Computed values

orthorhombic ScPd6Zn5 intermetallic in Cmmm by DFT-r2SCAN → free-carrier plasma frequency 5.10 eV, root-mean-square Fermi velocity 7.16 ×10⁵ m/s, bulk resistivity × electron mean free path 14.4 ×10⁻¹⁶ Ω m², minimum unscreened plasma frequency 4.02 eV, max. plasma freq. 6.55 eV, figure of merit ρλ along the optimal transport axis 9.31 ×10⁻¹⁶ Ω m²
cubic Ba2MgWO6(110) covered by marcasite-type NiSb2(110) by r2SCAN+rVV10 → minimum distance across the interface d_min 1.92 Å, interface dipole Δ 0.796 eV
orthorhombic manganese phosphide MnP3 in Pnma by DFT-r2SCAN → mean Bader effective charge QB of Mn 0.72 e, mean Bader effective charge QB of P -0.24 e
rhombohedral zinc gallium vanadium oxide Zn2GaV3O8 in R-3 by r2SCAN+U → magnitude of e²qQ/h at the Ga site 5.84 MHz, highest-frequency Ga NQR line 2.92 MHz, V-site Vzz -7.82 ×10²¹ V/m², ηQ(V) 0.33, magnitude of e²qQ/h at the V site 9.83 MHz, highest-frequency V NQR line 2.08 MHz
monoclinic magnesium tin chloride MgSn2Cl6 in C2/m by GLLB-SC → me* 0.70 mₑ
Pnnm FeAs2(010) on Cmcm Ta3N5(110) by r2SCAN+rVV10 → ideal work of separation (W_sep) 0.631 J/m2, minimum distance across the interface d_min 1.84 Å, interface dipole Δ 0.602 eV
Cs2GaTiI6 in Immm by r2SCAN+U+rVV10 → energy above the hull (EAH) 67 meV per atom, ρ_calc 4.59 g/cm3, E_form (SOC) -1.149 eV/atom
CuSeS in P213 by DFT-r2SCAN → electron occupation of the 3d subshell per copper atom 9.6, normalized first moment of the occupied Cu 3d projected density of states about EF -2.70 eV, electron occupation of the 4p subshell per selenium atom 4.3, normalized first moment of the occupied Se 4p projected density of states about EF -3.92 eV, electron occupation of the 3p subshell per sulfur atom 4.5, normalized first moment of the occupied S 3p projected density of states about EF -4.28 eV